crystal	space group	measured	functional	result
ReSrLi3N3	No. 148	-	r2SCAN meta-GGA	density 5.76 g/cm^3; energy relative to the most stable decomposition products -32 meV per atom; cohesive energy per atom 4.35 eV/atom
orthorhombic NaBF4	-	density = 2.47 g/cm³ (orthorhombic)	GGA-PBEsol	density 2.50 g/cm^3
AuEu	No. 63	-	r2SCAN meta-GGA	density 10.64 g/cm^3; energy relative to the most stable decomposition products -45 meV per atom; cohesive energy per atom 3.67 eV/atom; electronic density of states at the Fermi level N(E_F) 0.72 per eV per atom
HgTl2S2	No. 64	-	rev-vdW-DF2	density 7.28 g/cm^3; energy relative to the most stable decomposition products 53 meV per atom
Ni2CoUB2	No. 65	-	r2SCAN meta-GGA	density 10.98 g/cm^3; cohesive energy per atom 5.65 eV/atom; electronic density of states at the Fermi level N(E_F) 0.712 per eV per atom
LiMoF4	P2/c	-	r2SCAN+U	density 4.24 g/cm^3; energy relative to the most stable decomposition products 23 meV per atom
Ti3PtBe3Si2	P-62m	-	r2SCAN meta-GGA	density 6.01 g/cm^3; energy relative to the most stable decomposition products 31 meV per atom; cohesive energy per atom 5.18 eV/atom; electronic density of states at the Fermi level N(E_F) 0.49 per eV per atom
NbAgCl6	No. 148	-	r2SCAN+rVV10	density 3.59 g/cm^3; energy relative to the most stable decomposition products -1 meV per atom; cohesive energy per atom 3.58 eV/atom
Mo3Fe2O12	No. 6	-	r2SCAN+U	density 2.89 g/cm^3
CrLuF6	No. 74	-	r2SCAN+U	density 3.54 g/cm^3; energy relative to the most stable decomposition products 61 meV per atom
AcPaO4	C2/c	-	r2SCAN meta-GGA	density 9.42 g/cm^3; cohesive energy per atom 7.44 eV/atom
ScCs3Cl6	No. 87	-	r2SCAN+rVV10	density 3.10 g/cm^3; energy relative to the most stable decomposition products 41 meV per atom; cohesive energy per atom 3.90 eV/atom
TaCs3Se6	No. 1	-	r2SCAN meta-GGA	density 4.49 g/cm^3; energy relative to the most stable decomposition products 65 meV per atom; cohesive energy per atom 3.58 eV/atom
layered perovskite Ti3La2K2O10	-	-	r2SCAN meta-GGA	density 4.89 g/cm^3; cohesive energy per atom 6.38 eV/atom
CrO3	No. 40	density = 2.82 g/cm³ (single crystal, X-ray density, X-ray diffraction), cohesive energy = 1733.6 kJ/mol (298 K)	r2SCAN meta-GGA	density 2.82 g/cm^3; cohesive energy per atom 4.64 eV/atom
SrB2O3F2	No. 185	-	r2SCAN meta-GGA	density 4.12 g/cm^3; energy relative to the most stable decomposition products 16 meV per atom; cohesive energy per atom 6.24 eV/atom